Calculated properties

crystal  space group  system  measured  functional  remark  result
AlAuTe<sub>2</sub>  I-42d, no. 122  -  -  revM06  -  computed band gap E<sub>g</sub> 2.71 eV
GaV<sub>2</sub>Ti  Ama2, no. 40  -  -  r²SCAN  -  avg. Bader charge (Ti) 0.91 e; avg. Bader charge (V) 0.23 e; avg. Bader charge (Ga) -1.37 e
SbF<sub>3</sub>  R-3, no. 148  -  SbF3 (Ama2): cohesive energy 352 kcal/mol, or 3.82 eV per atom (298 K); SbF3 (orthorhombic, Ama2): density 4.379 g/cm³ (294 K), formation enthalpy -915.5 kJ/mol (298 K)  r²SCAN+rVV10  -  energy above the convex hull 78 meV/atom; cohesive energy (E<sub>coh</sub>) 3.80 eV atom⁻¹; theoretical density 3.70 g/cm³; formation energy E<sub>f</sub> calculated with spin–orbit coupling (SOC) -2.421 eV atom⁻¹
CsFrAt<sub>2</sub>  P4/mmm, no. 123  under biaxial strain of +0.8% in the (001) plane  -  r²SCAN  -  minimum optical phonon frequency ω<sub>min</sub> at the Γ point (imaginary modes negative) 28.27 cm^-1; average ε<sub>∞</sub> 3.420; long-wavelength refractive index n<sub>∞</sub> averaged over polarisation directions 1.849; birefringence Δn (n<sub>e</sub> − n<sub>o</sub>) -0.001
Sn<sub>2</sub>Ca<sub>3</sub>N<sub>2</sub>  I4/mmm, no. 139  -  -  r²SCAN  -  minimum Sn–N interatomic distance 2.06 Å; minimum Ca–N interatomic distance 2.38 Å; minimum Ca–Sn interatomic distance 3.30 Å
M-type TaHoO<sub>4</sub>  -  F<sub>O</sub> center, Wyckoff site 8f, x = 0.16, y = 0.29, z = 0.66  -  r²SCAN with HSE06 band edges  4f levels left out  (0/+) CTL above the VBM 4.39 eV; (0/+) CTL below the CBM 1.33 eV
Cu<sub>2</sub>Pd<sub>3</sub>W  P4/mmm, no. 123  -  -  HSE03  -  average DOS within approximately ±0.2 eV of the Fermi level 0.437 states/eV per atom
Al<sub>8</sub>PdSc<sub>2</sub>  P4/mmm, no. 123  (113) slab  -  r²SCAN  -  WF 4.45 eV
defect chalcopyrite Ga<sub>2</sub>ZnSe<sub>4</sub>  -  V<sub>Ga</sub> center, crystallographic site 2b, atomic coordinates (0, 0, 0.5)  -  HSE  further charges may be stable  (2+/3+) CTL above the VBM 0.22 eV; (2+/3+) CTL below the CBM 2.29 eV; (+/2+) CTL above the VBM 0.51 eV; (+/2+) CTL below the CBM 2.01 eV; (−/+) CTL above the VBM 1.06 eV; (−/+) CTL below the CBM 1.46 eV
Mg<sub>6</sub>Ge<sub>2</sub>Si  Immm, no. 71  (013) slab  -  r²SCAN  -  surface energy per unit area 0.66 J/m2
Mg2VO3  Immm  -  -  HSE  -  computed band gap E<sub>g</sub> 3.32 eV
KTlSeS  Ima2  +0.75% uniaxial strain along [010]  -  GGA-PBEsol  -  minimum optical phonon frequency ω<sub>min</sub> at the Γ point (imaginary modes negative) 41.61 cm^-1